DFT results

formula & symmetry & case & method & remark & result \\
\hline
La8Au2Si & C2/m & - & DFT-r2SCAN & - & states at the Fermi level per eV per atom of its element (La 5d) 0.91; states at the Fermi level per eV per atom of its element (La 4f) 0.12; states at the Fermi level per eV per atom of its element (Au 5d) 0.065; states at the Fermi level per eV per atom of its element (Si 3p) 0.29 \\
MnTlF$_{4}$ & C2/c & - & r²SCAN+U & - & lowest optical vibration at Γ 29 cm⁻¹ \\
phosphorene/MoSeS heterobilayer & - & - & r²SCAN+rVV10 with HSE06 band edges & - & electron barrier from the lower sheet into the upper 0.495 eV \\
tetragonal HfO$_{2}$(101)/enargite Cu$_{3}$AsS$_{4}$(010) interface & - & - & r²SCAN+rVV10 & - & work of separation 0.82 J/m²; shortest distance across 2.00 Å; interface dipole -0.26 eV \\
Pt$_{4}$Y$_{3}$Ba$_{8}$O$_{18}$ & Pm-3m & - & DFT-r2SCAN & - & net spin moment (with spin-orbit coupling) 0.40 μB per formula unit \\
Mn2P & I4/mcm & +3.6% shear strain between [001] and [110] & DFT (LDA) & without LO-TO splitting & highest zone-center phonon frequency 531 cm⁻¹ \\
titanium monosulphide & R3m & - & r²SCAN+rVV10 & the magnetic order is undecided & net magnetic moment 0.00 μB per atom \\
Zn$_{2}$Au$_{5}$Sr$_{5}$ & C2/m & - & DFT-r2SCAN & - & unscreened plasma energy of free electrons 3.47 eV; least unscreened plasma energy over polarisations 3.36 eV; lowest plasmon 8.21 eV; plasmonic quality −ε1/ε2 at 633 nm 0.71; sunlight absorbed by an opaque piece 36 %; daylight through a 10 nm film 42 % \\
ScY$_{3}$ & Imm2 & - & DFT-r2SCAN & - & states at the Fermi level per eV per atom of its element (Y 4d) 0.75; states at the Fermi level per eV per atom of its element (Sc 3d) 0.79 \\
wurtzite GaN & P63mc & vacancy of Ga next to interstitial F & DFT-HSE06 & v_Ga–F_i(-4) may not be converged; v_Ga–F_i can rearrange into a lower defect; F_i can rearrange into a lower defect & binding energy (positive if they attract) (Fermi level at the conduction band's bottom) -0.38 eV \\
(H3O)CF3SO3 & P21/c & - & r²SCAN+rVV10 & - & field gradient Vzz (C) -3.38 ×10²¹ V/m²; field gradient's asymmetry (C) 0.01; field gradient Vzz (S) -0.46 ×10²¹ V/m²; field gradient's asymmetry (S) 0.57; quadrupole coupling size (S) 0.773 MHz; highest NQR line (S) 0.407 MHz \\
IrAgZn2 & P4/mmm & - & DFT-r2SCAN & - & absorption of a small sphere in water (400 to 700 nm) 24 μm²/μm³; absorption of a small sphere in water (700 to 1350 nm) 5.6 μm²/μm³ \\
Sn$_{2}$NiZr$_{6}$H$_{10}$ & P-62c & - & DFT-r2SCAN & - & electrons per atom (filled shells, Sn 5p) 2.9; band centre from the Fermi level (filled shells, Sn 5p) -3.11 eV; electrons per atom (filled shells, H 1s) 1.1; band centre from the Fermi level (filled shells, H 1s) -6.62 eV \\
pyrochlore lutetium dititanate & - & - & HSEsol & - & calculated band gap 4.39 eV \\
Li2Cu5Si4O14 & P-1 & - & r²SCAN+U & - & mean Bader basin volume (Li) 3.2 Å³; mean Bader basin volume (Cu) 10.7 Å³; mean Bader basin volume (Si) 2.8 Å³; mean Bader basin volume (O) 14.2 Å³ \\
orthorhombic Tm4Ge3Si & Pmm2, No. 25 & - & DFT-r2SCAN & - & mean energy of a set of vacancies 1.82 eV \\